First-principles data

Rh1 Ru1 Si2 Sr2 (space group P$\bar{4}$m2) was studied in r²SCAN, where its Ru 4d orbital occupancy per atom equals 7.7, its occupied Ru 4d band centre relative to E$_F$ equals -2.61 eV, its Rh 4d orbital occupancy per atom equals 8.5, its occupied Rh 4d band centre relative to E$_F$ equals -3.23 eV, its Si 3p orbital occupancy per atom equals 3.1 and its occupied Si 3p band centre relative to E$_F$ equals -3.12 eV.